Simulation summary

YbZn2As2 (space group P-3m1), (11-21) slab, outermost layer Zn, subsurface As
functional: r2SCAN meta-GGA
work function: 4.6 eV

Er5Mg24 (space group I-43m), (100) slab, outermost layer 2 Mg, subsurface 2 Er
functional: r2SCAN meta-GGA
work function: 3.5 eV

Bi2InS4 (space group Pbam), (100) slab, outermost layer S, subsurface S and Bi
functional: r2SCAN meta-GGA
work function: 4.4 eV

ordered SrPt2Ga1.5Al0.5 (space group P-4m2), (100) slab, outermost layer SrPt2GaAl, subsurface SrPt2Ga2
functional: r2SCAN meta-GGA
work function: 3.7 eV

EuRu2As2, (101)-oriented film, approximately 8 Å thick, with P on the outermost As sites
functional: r2SCAN meta-GGA
work function: 4.6 eV

TaMnGe (space group P-62m), (10-10) slab, outermost layer half a layer of Mn, subsurface TaMnGe
functional: r2SCAN meta-GGA
work function: 4.0 eV

TiCoSi (space group Pnma), (210) slab
functional: r2SCAN meta-GGA
work function: 4.6 eV

Co2GaSn (space group Fm-3m), (110) slab
functional: r2SCAN meta-GGA
work function: 4.5 eV